Simulation summary

## Z-phase CrNbN
r2SCAN results
C_v(50 K): 5.7 J/(mol K)
C_v(100 K): 24.3 J/(mol K)
C_v(200 K): 47.7 J/(mol K)
C_v(298 K): 59.1 J/(mol K)
C_v(600 K): 70.2 J/(mol K)
C_v(1000 K): 72.9 J/(mol K)

## BaCuSn2 (space group Cmmm)
r2SCAN results
distance to the convex hull: 70 meV atom⁻¹
cohesive energy per atom: 3.57 eV per atom
DOS at E_F: 0.44 per eV per atom
bare Sommerfeld coefficient: 4.12 mJ/(mol K²)
mass per unit volume: 6.57 g/cm³
heat of formation with spin-orbit effects included: -0.454 eV per atom

## HfFeB4 (space group Cmmm)
r2SCAN results
distance to the convex hull: 15 meV atom⁻¹
cohesive energy per atom: 6.57 eV per atom
DOS at E_F: 0.22 per eV per atom
bare Sommerfeld coefficient: 3.12 mJ/(mol K²)
mass per unit volume: 8.92 g/cm³
heat of formation with spin-orbit effects included: -0.606 eV per atom

## Fe4Pd15Ag (space group P4/mmm)
r2SCAN results
distance to the convex hull: 15 meV atom⁻¹
cohesive energy per atom: 4.29 eV per atom
DOS at E_F: 0.61 per eV per atom
bare Sommerfeld coefficient: 28.6 mJ/(mol K²)
mass per unit volume: 10.96 g/cm³

## Zr6Fe16Si7 (space group I4/mmm)
r2SCAN, quasi-harmonic to first order, at constant pressure, with the electrons' part, if any results
r2SCAN-calculated heat capacity Cp at 300 K: 682 J/(mol K)

## SrY3(BO3)4 (space group R32)
r2SCAN results
distance to the convex hull: 81 meV atom⁻¹
cohesive energy per atom: 6.78 eV per atom
DOS at E_F: 0.45 per eV per atom
bare Sommerfeld coefficient: 21.4 mJ/(mol K²)
mass per unit volume: 3.79 g/cm³

## FeCuAl2 (space group P4/mmm)
r2SCAN results
distance to the convex hull: 0.0 meV atom⁻¹
cohesive energy per atom: 4.21 eV per atom
DOS at E_F: 0.44 per eV per atom
bare Sommerfeld coefficient: 4.12 mJ/(mol K²)
mass per unit volume: 5.74 g/cm³

## PbLa3VO8 (space group Cmcm)
r2SCAN results
vibrational entropy S_vib at T = 50 K: 31 J/(mol K)
vibrational entropy S_vib at T = 100 K: 100 J/(mol K)
vibrational entropy S_vib at T = 200 K: 225 J/(mol K)
vibrational entropy S_vib at T = 298 K: 324 J/(mol K)
vibrational entropy S_vib at T = 600 K: 525 J/(mol K)
vibrational entropy S_vib at T = 1000 K: 684 J/(mol K)

## K4NaCd3F12 (space group Im-3m)
r2SCAN results
distance to the convex hull: 20 meV atom⁻¹
cohesive energy per atom: 3.52 eV per atom
DOS at E_F: 0.30 per eV per atom
bare Sommerfeld coefficient: 14.2 mJ/(mol K²)
mass per unit volume: 3.77 g/cm³

## Ta2VMn3 (space group P63/mmc)
PBEsol+DMFT results
electronic heat capacity coefficient: 38.202 mJ/(mol K²)

## MoGaO4 (space group Cmmm)
PBEsol+DMFT results
electronic heat capacity coefficient: 6.714 mJ/(mol K²)

## HfCr6Ge6 (space group Amm2)
r2SCAN results
distance to the convex hull: 14 meV atom⁻¹
cohesive energy per atom: 4.01 eV per atom
DOS at E_F: 0.49 per eV per atom
bare Sommerfeld coefficient: 14.9 mJ/(mol K²)
mass per unit volume: 7.92 g/cm³
heat of formation with spin-orbit effects included: -0.115 eV per atom

## L12 Pd3Sn
PBEsol results
average linear CTE at 300 K: 12.03 ppm/K
macroscopic Grüneisen parameter at 300 K: 2.552
C_p at 300 K: 98.76 J/(mol K)
S(298.15 K): 151.28 J/(mol K)
lab value: linear thermal expansion coefficient = 12.8 10⁻⁶/K (293 K)

## Ba4PI3 (space group Cmmm)
r2SCAN+rVV10 results
distance to the convex hull: 1 meV atom⁻¹
cohesive energy per atom: 3.76 eV per atom
DOS at E_F: 0.40 per eV per atom
bare Sommerfeld coefficient: 7.60 mJ/(mol K²)
mass per unit volume: 4.93 g/cm³
heat of formation with spin-orbit effects included: -1.648 eV per atom

## HfWC2 (space group P63/mmc)
PET-MAD, by thermodynamic integration results
m.p. (universal ML force field): 2955 K
latent heat of fusion (universal MLIP): 241.6 kJ/mol
ΔV_fus/V from a universal MLIP: 13.6 %

## CaI2·2H2O (space group C2/m)
r2SCAN+rVV10 results
C_v(50 K): 63.9 J/(mol K)
C_v(100 K): 99.0 J/(mol K)
C_v(200 K): 137.7 J/(mol K)
C_v(298 K): 154.8 J/(mol K)
C_v(600 K): 174.6 J/(mol K)
C_v(1000 K): 188.1 J/(mol K)